Calculated properties

crystal & space group & functional & result \\
\hline
B$_{2}$Fe$_{3}$ & P4/mbm, No. 127 & r2SCAN & average self-force constant of Fe 222 N/m; average self-force constant of B 188 N/m \\
hexagonal tantalum diboride & - & r2SCAN & average self-force constant of Ta 230 N/m; average self-force constant of B 255 N/m \\
baddeleyite-type scandium oxyfluoride & - & r2SCAN & average self-force constant of Sc 274 N/m; average self-force constant of O 224 N/m; average self-force constant of F 106 N/m \\
Al$_{2}$Bi$_{2}$O$_{7}$Sr & R32, No. 155 & r2SCAN & average self-force constant of Sr 94 N/m; average self-force constant of Bi 325 N/m; average self-force constant of Al 453 N/m; average self-force constant of O 231 N/m \\